At the r²SCAN level, Mn2CoRh [Imm2] shows an electrons per atom (filled shells, Mn 3d) of 5.6, a band centre from the Fermi level (filled shells, Mn 3d) of -2.91 eV, an electrons per atom (filled shells, Co 3d) of 7.8, a band centre from the Fermi level (filled shells, Co 3d) of -2.38 eV, an electrons per atom (filled shells, Rh 4d) of 8.5 and a band centre from the Fermi level (filled shells, Rh 4d) of -3.03 eV.
At the r2SCAN+rVV10 level, NaLiLa4Co2Zn2B2 [P4mm] shows a density of 5.31 g/cm³, an energy above competing phases of 43 meV/atom, a cohesive energy of 4.05 eV/atom and a states at Fermi level of 0.73 per eV per atom.
According to r2SCAN+rVV10, K2Ag2SnSe4 [P2/c] has a nearest neighbours (Sn–Se) of 2.54 Å, a nearest neighbours (Ag–Se) of 2.62 Å and a nearest neighbours (K–Se) of 3.32 Å.
According to r2SCAN+rVV10, In2AlAsSe3 [Cm] (at 600 kelvin) has a frequency below which heat is carried in 100 nm grains (50%) of 44 cm-1 and a frequency below which heat is carried in 100 nm grains (90%) of 98 cm-1.
At the r²SCAN level, substitutional Br on the Te site (Br_Te) (site 2 of 5) in TiPt4Se5Te5 [P3m1] (on 1 of 15 sublattice sites) shows a density of states within about 0.4 eV of the Fermi level of 0.371 states/eV per atom, a spin polarisation near the Fermi level of 8.14 %, a net spin moment of the cell of 0.322 μB and a largest spin moment on one atom of 0.135 μB.
At the r²SCAN level, the 119Sn Mössbauer effect in Y3RhSn2 [Pnma] shows a mean isomer shift against CaSnO3 or SnO2 of 1.76 mm/s.
At the r2SCAN+U+rVV10 level, Ni3SnO5 [P3] shows a density of 6.74 g/cm³ and an energy above competing phases of 54 meV/atom.
According to TASK, monoclinic Ba2BiTaO6 has an onset of strong absorption (10 per μm) of 4.268 eV, a reflectance at 589 nm of 13.56 %, a refractive index at 589 nm of 2.166, an extinction coefficient at 589 nm of 0.000, a refractive index at 193 nm of 2.636 and an extinction coefficient at 193 nm of 1.317.
At the PBEsol+D3(BJ) level, SnCdZnSe3 [Imm2] shows a volume of 27.8 Å³ per atom.
According to HSE, AgInTeS4 [Imma] has an electronic permittivity of 9.38, a refractive index of 3.06, a birefringence of 0.520, a reflectance below the gap of 0.258 and an electronic polarisability of 29.1 Å³ per formula unit.
At the r²SCAN level, BaMnPdAs2 [I-4m2] shows a field gradient Vzz (Ba) of -2.77 ×10²¹ V/m², a field gradient's asymmetry (Ba) of 0.00, a quadrupole coupling size (Ba) of 15.8 MHz, a highest NQR line (Ba) of 7.91 MHz, a field gradient Vzz (Mn) of 2.45 ×10²¹ V/m² and a field gradient's asymmetry (Mn) of 0.51.
At the r2SCAN shifted to the HSE06 gap level, Cs3PmSb2O6 [P-3m1] (remark: 4f levels left out) shows an onset of direct absorption at 1 per μm of 3.94 eV, a calculated onset above band gap of 0.01 eV, an onset of direct absorption at 10 per μm of 4.30 eV, a direct absorption at 589 nm of 0.00 per μm and an efficiency of an ideal solar cell 0.5 μm thick by direct absorption of 0.0 %.